First-principles data

Ca(SCN)₂·2H₂O (Pnma)
functional: r2SCAN and r2SCAN+rVV10
electronic permittivity: 2.89
ionic permittivity: 3.30
refractive index: 1.70
birefringence: 0.267
reflectance below the gap: 0.067
electronic polarisability: 16.2 Å³ per formula unit

nickel(IV) oxide (P6₃mc)
functional: DFT-HSE06
electronic permittivity: 8.92
refractive index: 2.99
birefringence: 1.556
reflectance below the gap: 0.248
electronic polarisability: 5.01 Å³ per formula unit